DFT results

Ta-Fe compound TaFe (Pm3̄m) by DFT (PBE) => cell volume (Z = 1) 28.77 Å³
NbMo₂Si₆ (niobium molybdenum silicide) (I4/mmm) by DFT (r2SCAN) => cell volume 247.7 Å³, number of atoms in the cell 18, volume per atom 13.76 Å³
KU₂O₆ (potassium uranium oxide) (Fm3̄m) by r²SCAN+U => cell volume 605.5 Å³, number of formula units Z 4
Ti-Re-Ga compound Ti₄ReGa₃ (I4/mcm) by DFT (PBE) => cell volume 509.4 Å³, number of atoms in the cell 32